DFT results

Q: What does optB88-vdW give for orthorhombic EuBiW<sub>2</sub>O<sub>9</sub> in Pnma?
A: The total spin moment per formula unit is 6.01 μB.

Q: What does r2SCAN meta-GGA give for orthorhombic HfWSi in Pnma?
A: The magnetic moment per formula unit is 0.00 μB.

Q: What does r2SCAN meta-GGA give for orthorhombic YB<sub>2</sub>C<sub>4</sub> in Cmmm?
A: The net magnetic moment per formula unit is 0.00 μB.

Task: estimate the DFT (PBE) result for L10 NiFe.
Answer: magnetic moment 3.27 μB per formula unit